First-principles data

SnSiO₄ (space group I-4) by PBE => cell volume 219.6 Å³, number of formula units Z 2
Sr4Ag3AuP2Sb2 (space group Imm2) by PET-OMAD-S (machine-learned potential) => unit-cell volume 602.2 Å³, number of formula units Z 2
Hf4CN3 (space group I4/mmm) by PBEsol => cell volume V (Z = 2) 185.9 Å³, volume per atom 11.62 Å³
Pb3STe2 (space group P3m1) by LDA (remark: doubtful) => unit cell volume (12 atoms) 454.8 Å³, volume per atom 37.90 Å³
Cd4Cl3FAt4 (space group I-42m) by LDA => unit cell volume 653.7 Å³, number of atoms in the cell 24, volume per atom 27.24 Å³
Bi₂Ga₄S₉ (space group P2₁/m) by r2SCAN+rVV10 => conventional cell volume (30 atoms) 630.0 Å³
Ga₃P₂As (space group Imm2) by LDA => unit cell volume 249.4 Å³, number of atoms in the cell 12
Sc₃PdGa₅ (space group P-62m) by r2SCAN => unit cell volume 156.2 Å³, number of formula units Z 1
Pu₂Pt₂Ga (space group P4/mbm) by LDA (remark: not the ground state) => unit cell volume (10 atoms) 199.0 Å³
Hf₃CuZn₂ (space group P4/mmm) by AM05 => unit-cell volume 101.6 Å³, number of formula units Z 1
SrMgAgSn₂ (space group F222) by r2SCAN => unit cell volume (Z = 4) 530.9 Å³
Tb₃Fe₅O₁₂ garnet by HSE06+D3 => volume of the conventional unit cell (160 atoms) 1869 Å³
Pb₃ZrNb₂O₉ (space group Cm) by r2SCAN => volume of the unit cell 415.3 Å³, number of formula units Z 2
K₂SnHfSe₄ (space group P-1) by PET-OMat-S (machine-learned potential) => unit-cell volume 454.9 Å³, number of atoms in the cell 16, volume per atom 28.43 Å³
Ti5MoRh4 (space group P4/mmm) by HSE06 => unit cell volume (Z = 1) 147.9 Å³, volume per atom 14.79 Å³
LiLa₄AgO₈ (space group Cmmm) by SevenNet-0+D3(BJ) (machine-learned potential) => unit-cell volume 385.2 Å³, number of atoms in the cell 28
La2FeHgO6 (space group R-3) by PET-OMat-S (machine-learned potential) => unit-cell volume (hexagonal axes, 30 atoms) 421.6 Å³, volume per atom 14.05 Å³
LiAgPtSn (space group F-43m) by PBEsol => volume of the unit cell (16 atoms) 261.3 Å³, volume per atom 16.33 Å³
C18H12P4 (space group P-1) by PET-OMat-S+D3(BJ) (machine-learned potential) => unit-cell volume (34 atoms) 420.6 Å³, volume per atom 12.37 Å³
YAg₃Cl₆ (space group R-3) by r2SCAN+rVV10 => volume of the conventional unit cell (hexagonal axes) 723.0 Å³, number of formula units Z 3
2H-silicon by LDA => volume of the conventional unit cell 79.69 Å³, number of atoms in the cell 4
Pt₃Pd₃Si₂Ge (space group P-6) by PBEsol => cell volume 130.1 Å³, number of atoms in the cell 9, volume per atom 14.45 Å³
Nb3Ru4Cu (space group I4/mmm) by MACE-MPA-0 (machine-learned potential) => unit cell volume 245.9 Å³, number of formula units Z 2
Ca₂PtAuP₂ (space group P-6m2) by r2SCAN => cell volume (Z = 1) 122.4 Å³
argutite (germanium dioxide) by PW91 => volume of the conventional unit cell 58.45 Å³, number of atoms in the cell 6
ordered W₀.₂₅Mo₀.₇₅N (space group P-6m2) by PET-OMat-S (machine-learned potential) => cell volume (16 atoms) 162.1 Å³
K₃Ce₂ErS₆ (space group C2/m) by r2SCAN+rVV10 => unit cell volume (24 atoms) 646.3 Å³, volume per atom 26.93 Å³
ordered In₁.₅Ga₀.₅O₃ (space group R3) by PET-OMat-S (machine-learned potential) => unit cell volume (hexagonal axes, 30 atoms) 372.3 Å³
YbB6 (space group Pm-3m) by r2SCAN => cell volume V (Z = 1) 69.23 Å³
CdSnS (space group Pmn2₁) by r2SCAN+rVV10 => unit cell volume 337.7 Å³, number of formula units Z 4, volume per atom 28.14 Å³
rhodium vanadate (RhVO₄) (space group Cmmm) by r2SCAN => unit cell volume 120.2 Å³, number of atoms in the cell 12
iron diantimonide (FeSb₂) (space group Pnnm) by CHGNet 0.3.0 (machine-learned potential) => conventional cell volume 121.6 Å³, number of formula units Z 2